At the r2SCAN+U level, rhombohedral Mn5 O8 (R-3, no. 148) shows a unit cell volume (hexagonal axes) of 1247 Å³ and a number of formula units Z of 9.
At the PBE level, PbCu2O4 (I41/a) shows a unit cell volume of 347.5 Å³, a number of formula units Z of 4 and a volume per atom of 12.41 Å³.
According to r2SCAN, monoclinic K1 O5 Tl3 U1 (Cm, no. 8) has a unit cell volume (20 atoms) of 393.2 Å³ and a volume per atom of 19.66 Å³.
According to PET-OMAD-S (machine-learned potential), SnSc2Te4 (I-4m2) has a unit cell volume (14 atoms) of 418.5 Å³.